1. Mn2TaSi (No. 225): r2SCAN meta-GGA total magnetic moment per formula unit 1.0 μB
2. Mn6GaSnC2 (No. 123): WC (remark: other calculations of this phase find no net moment) total magnetic moment 6.77 μB/formula unit
3. CaLaN3 (No. 129): r2SCAN meta-GGA total magnetic moment 0.00 μB/formula unit
4. CeCd3 (I4/mmm): r2SCAN meta-GGA (remark: another spin order may be lower) magnetic moment 1.10 μB/formula unit
5. Ca2RuAlO6 (No. 225): DFT-LDA (remark: not the ground state) magnetic moment 0.52 μB/formula unit
6. CsKBe2O3 (Fmm2): r2SCAN meta-GGA magnetic moment per formula unit 0.00 μB
7. CuCrHfS4 (No. 74): r2SCAN meta-GGA total spin moment per formula unit 0.00 μB
8. BaSrEuBiO6 (No. 2): r2SCAN meta-GGA net moment per formula unit 6.0 μB
9. Y2Ni3Ir (No. 166): DFT (PBEsol) net magnetic moment 0.00 μB per formula unit
10. Pt2FeAl (No. 139): r2SCAN meta-GGA net magnetic moment 3.41 μB per formula unit
11. K2Fe(SO4)F2 (P-1): r2SCAN+U (remark: the magnetic order is undecided) total magnetic moment 4.0 μB per formula unit
12. MgCdZn2Se4 (No. 121): r2SCAN+rVV10 magnetic moment 0.00 μB per formula unit
13. CdCu2ZnO4 (No. 25): DFT (PBEsol) (remark: another spin order may be lower) net magnetic moment 1.96 μB per formula unit
14. SrGa2P2 (No. 166): DFT (PBE) net moment 0.00 μB/formula unit
15. ScCu2O4 (No. 88): HISS (remark: other calculations of this phase find no net moment) magnetic moment 1.00 μB/formula unit
16. SiTe2 (No. 122): HSE06 hybrid DFT total spin moment per formula unit 0.00 μB
17. Na2Mn3PuS6 (No. 12): r2SCAN meta-GGA net magnetic moment 0.00 μB per formula unit
18. Sr2RuNbO6 (No. 87): optB88-vdW total spin moment per formula unit 0.93 μB
19. Ba2VO4 (No. 14): PBE+U net magnetic moment 1.00 μB per formula unit
20. AgMnI4 (No. 5): HSE06 hybrid DFT (remark: not the ground state) net moment 0.00 μB/formula unit
21. SrBiCoSbO6 (No. 2): r2SCAN+U total magnetic moment 0.00 μB per formula unit
22. BaBiZnF7 (No. 14): r2SCAN meta-GGA net moment per formula unit 0.00 μB
23. VHSe2 (No. 194): r2SCAN+rVV10 total spin moment 0.00 μB per formula unit
24. HgIBr (No. 36): r2SCAN+rVV10 magnetic moment 0.00 μB per formula unit